Computed values

Q: What does r2SCAN+rVV10 give for glassy Te-Sb-Ge-Sn (27 at.% Sb, 22 at.% Ge and 15 at.% Sn, balance Te) (remark: a learned potential made the glass)?
A: The S$_{vib}$ at T = 300 K is 5.70 k_B per atom and the zero-point energy is 19.3 meV per atom.

Task: estimate the DFT-r2SCAN result for amorphous Co53Fe27Hf14Si6 (remark: a learned potential made the glass).
Answer: S$_{vib}$ at T = 300 K 3.72 k_B per atom and zero-point energy 35.6 meV per atom

Task: estimate the r2SCAN+rVV10 result for glassy B$_{0.216}$C$_{0.784}$:H (49 at.% H, density 1.324 g/cm³) (remark: a learned potential made the glass).
Answer: S$_{vib}$ at T = 300 K 0.888 k_B per atom and zero-point energy 221 meV per atom

Task: estimate the r2SCAN+rVV10 result for amorphous Si92B8 oxynitride with 92% N (remark: a learned potential made the glass).
Answer: S$_{vib}$ at T = 300 K 1.173 k_B per atom and zero-point energy 114 meV per atom

Task: estimate the r2SCAN+rVV10 result for glassy Si$_{0.722}$N$_{0.278}$:H (10 at.% H, density 2.596 g/cm³) (remark: a learned potential made the glass).
Answer: S$_{vib}$ at T = 300 K 1.72 k_B per atom and zero-point energy 97.4 meV per atom

Task: estimate the r2SCAN+rVV10 result for glassy C:H (42 at.% H, density 1.477 g/cm³) (remark: a learned potential made the glass).
Answer: S$_{vib}$ at T = 300 K 0.820 k_B per atom and zero-point energy 221 meV per atom

Task: estimate the r2SCAN+rVV10 result for glassy tantalum silicon hafnium oxide (Si/(Ta+Si+Hf) = 0.34, Hf/(Ta+Si+Hf) = 0.15) (remark: a learned potential made the glass).
Answer: S$_{vib}$ at T = 300 K 2.26 k_B per atom and zero-point energy 81.3 meV per atom

Task: estimate the r2SCAN+rVV10 result for glassy (Hf$_{0.95}$Zr$_{0.05}$)O$_{2}$ (remark: a learned potential made the glass).
Answer: S$_{vib}$ at T = 300 K 2.44 k_B per atom and zero-point energy 67.6 meV per atom

Task: estimate the r2SCAN+rVV10 result for glassy tin hafnium aluminum oxide (Hf/(Sn+Hf+Al) = 0.23, Al/(Sn+Hf+Al) = 0.21) (remark: a learned potential made the glass).
Answer: S$_{vib}$ at T = 300 K 2.25 k_B per atom and zero-point energy 72.7 meV per atom

Q: What does r2SCAN+rVV10 give for glassy SiAlON (19.6 at.% Si, 17.4 at.% Al, 58.6 at.% O and 4.4 at.% N) (remark: a learned potential made the glass)?
A: The S$_{vib}$ at T = 300 K is 1.62 k_B per atom and the zero-point energy is 99.1 meV per atom.

Task: estimate the DFT-r2SCAN result for melt-quenched amorphous FeHfW (atomic ratio Fe:Hf:W = 70:20:10) (remark: a learned potential made the glass; some cells are partly ordered).
Answer: S$_{vib}$ at T = 300 K 4.02 k_B per atom and zero-point energy 32.1 meV per atom

Q: What does r2SCAN+rVV10 give for glassy Si$_{0.472}$N$_{0.528}$:H (6.2 at.% H, density 2.8 g/cm³) (remark: a learned potential made the glass)?
A: The S$_{vib}$ at T = 300 K is 1.25 k_B per atom and the zero-point energy is 113 meV per atom.

Task: estimate the r2SCAN+rVV10 result for glassy Se-Ge-Si-Sb (20 at.% Ge, 16 at.% Si and 7 at.% Sb, balance Se) (remark: a learned potential made the glass).
Answer: S$_{vib}$ at T = 300 K 4.55 k_B per atom and zero-point energy 32.1 meV per atom

Task: estimate the r2SCAN+rVV10 result for glassy tantalum titanium bismuth oxide (Ti/(Ta+Ti+Bi) = 0.35, Bi/(Ta+Ti+Bi) = 0.15) (remark: a learned potential made the glass).
Answer: S$_{vib}$ at T = 300 K 2.45 k_B per atom and zero-point energy 70.0 meV per atom

Q: What does r2SCAN+rVV10 give for amorphous Zn53Sn47 oxide (remark: a learned potential made the glass)?
A: The S$_{vib}$ at T = 300 K is 2.57 k_B per atom and the zero-point energy is 63.7 meV per atom.

Task: estimate the DFT-r2SCAN result for melt-quenched amorphous Co-B-Fe-Sc (22 at.% B, 18 at.% Fe and 5 at.% Sc, balance Co) (remark: a learned potential made the glass).
Answer: S$_{vib}$ at T = 300 K 3.01 k_B per atom and zero-point energy 49.5 meV per atom

Task: estimate the r2SCAN+rVV10 result for glassy aluminum titanium tellurium oxide (Al/(Al+Ti+Te) = 0.34, Ti/(Al+Ti+Te) = 0.13) (remark: a learned potential made the glass).
Answer: S$_{vib}$ at T = 300 K 2.38 k_B per atom and zero-point energy 72.6 meV per atom

Task: estimate the r2SCAN+rVV10 result for glassy SiBC (atomic ratio Si:B:C = 62:30:8, density 2.505 g/cm³) (remark: a learned potential made the glass).
Answer: S$_{vib}$ at T = 300 K 1.94 k_B per atom and zero-point energy 78.4 meV per atom

Task: estimate the r2SCAN+rVV10 result for glassy SiSrON (35.8 at.% Si, 6.8 at.% Sr, 15.5 at.% O and 41.9 at.% N) (remark: a learned potential made the glass).
Answer: S$_{vib}$ at T = 300 K 1.59 k_B per atom and zero-point energy 102 meV per atom

Q: What does r2SCAN+rVV10 give for amorphous La32Zr29Mg21Hf18 oxide (remark: a learned potential made the glass)?
A: The S$_{vib}$ at T = 300 K is 2.54 k_B per atom and the zero-point energy is 62.3 meV per atom.

Q: What does r2SCAN+rVV10 give for glassy Se-Sb-Ge (27 at.% Sb and 19 at.% Ge, balance Se) (remark: a learned potential made the glass)?
A: The S$_{vib}$ at T = 300 K is 5.17 k_B per atom and the zero-point energy is 23.8 meV per atom.

Task: estimate the r2SCAN+rVV10 result for amorphous Zr50Bi25Ti25 oxide (remark: a learned potential made the glass).
Answer: S$_{vib}$ at T = 300 K 2.47 k_B per atom and zero-point energy 65.5 meV per atom

Q: What does r2SCAN+rVV10 give for glassy zirconium barium oxide (Zr$_{0.86}$Ba$_{0.14}$O$_{1.86}$) (remark: a learned potential made the glass)?
A: The S$_{vib}$ at T = 300 K is 2.44 k_B per atom and the zero-point energy is 65.0 meV per atom.

Task: estimate the DFT-r2SCAN result for melt-quenched amorphous Fe-B-Zr (18 at.% B and 11 at.% Zr, balance Fe) (remark: a learned potential made the glass).
Answer: S$_{vib}$ at T = 300 K 3.19 k_B per atom and zero-point energy 45.7 meV per atom

Q: What does r2SCAN+rVV10 give for glassy GeTeSe (atomic ratio Ge:Te:Se = 25:25:50) (remark: a learned potential made the glass)?
A: The S$_{vib}$ at T = 300 K is 5.15 k_B per atom and the zero-point energy is 25.5 meV per atom.

Task: estimate the r2SCAN+rVV10 result for amorphous Hf53Ti47 oxide (remark: a learned potential made the glass).
Answer: S$_{vib}$ at T = 300 K 2.24 k_B per atom and zero-point energy 71.5 meV per atom

Task: estimate the r2SCAN+rVV10 result for glassy IWO (In:W = 87:13) (remark: a learned potential made the glass).
Answer: S$_{vib}$ at T = 300 K 2.69 k_B per atom and zero-point energy 62.6 meV per atom

Task: estimate the r2SCAN+rVV10 result for glassy SiCaON (37 at.% Si, 2.4 at.% Ca, 29.1 at.% O and 31.5 at.% N) (remark: a learned potential made the glass).
Answer: S$_{vib}$ at T = 300 K 1.41 k_B per atom and zero-point energy 107 meV per atom

Q: What does r2SCAN+rVV10 give for glassy bismuth niobium tellurium oxide (Bi/(Bi+Nb+Te) = 0.16, Nb/(Bi+Nb+Te) = 0.15) (remark: a learned potential made the glass)?
A: The S$_{vib}$ at T = 300 K is 2.95 k_B per atom and the zero-point energy is 61.0 meV per atom.

Task: estimate the DFT-r2SCAN result for amorphous Co56Fe22Nb17B5 (remark: a learned potential made the glass).
Answer: S$_{vib}$ at T = 300 K 3.57 k_B per atom and zero-point energy 37.7 meV per atom

Q: What does DFT-r2SCAN give for melt-quenched amorphous Ca-Zr-Mg-P (20 at.% Zr, 16 at.% Mg and 5 at.% P, balance Ca) (remark: a learned potential made the glass; the alloy has partly unmixed)?
A: The S$_{vib}$ at T = 300 K is 4.74 k_B per atom and the zero-point energy is 25.0 meV per atom.

Q: What does r2SCAN+rVV10 give for amorphous Hf68Zr17Al10Si5 oxynitride with 20% N (remark: a learned potential made the glass)?
A: The S$_{vib}$ at T = 300 K is 2.31 k_B per atom and the zero-point energy is 71.8 meV per atom.